* BaAu₂ in #191, element: Ba: PBEsol, harmonic softest optical mode frequency at q = 0 in GGA-PBEsol (negative if unstable) 45 cm^-1, highest zone-centre vibrational frequency in PBEsol neglecting LO–TO splitting 113 cm^-1, PBEsol frequency of the softest cell-doubling mode (negative values denote imaginary modes) 16 cm^-1, most negative phonon frequency (PBEsol, 0 if no imaginary modes) 0 cm^-1, highest phonon frequency calculated with PBEsol 127 cm^-1, average phonon frequency (PBEsol) 72 cm^-1